DFT results

Calculations on ZrAg₃ (P4/nmm) with PET-MAD-S 1.6 (machine-learned potential) yield a lowest Γ-point phonon frequency excluding acoustic modes (imaginary reported as negative) of 46.60 cm-1.
With PET-OMAD-S (machine-learned potential), we obtain for Lu2YAlO6 (R-3) a lowest Γ-point phonon frequency excluding acoustic modes (imaginary reported as negative) of 104.5 cm-1.
With HSE06, we obtain for CaNi₃ZnAl (P2/m) a lowest Γ-point phonon frequency excluding acoustic modes (imaginary reported as negative) of 106.9 cm-1.
Calculations on Rb₂AsOF₅ (I4mm) ((110) biaxial strain, ε = +1%) with r²SCAN yield a lowest Γ-point phonon frequency excluding acoustic modes (imaginary reported as negative) of 55.32 cm-1, an orientationally averaged electronic relative permittivity εr,∞ of 2.033 and a long-wavelength index of refraction (isotropic average) of 1.426.
Calculations on YNbO₄ (P2/c) with CHGNet 0.3.0 (machine-learned potential) yield a lowest Γ-point phonon frequency excluding acoustic modes (imaginary reported as negative) of 119.8 cm-1.
With r²SCAN, we obtain for Ag₂HgSiSe₃Te (Cm) a lowest Γ-point phonon frequency excluding acoustic modes (imaginary reported as negative) of 11.71 cm-1.
Calculations on Cd₃Zn₃SeTe₅ (P3m1) (at p = 1.5 GPa) with MACE-MPA-0 (machine-learned potential) yield a lowest Γ-point phonon frequency excluding acoustic modes (imaginary reported as negative) of 18.15 cm-1.
Calculations on HfZr₂Ru₃ (P4/mmm) with HSE06 yield a lowest Γ-point phonon frequency excluding acoustic modes (imaginary reported as negative) of 85.59 cm-1.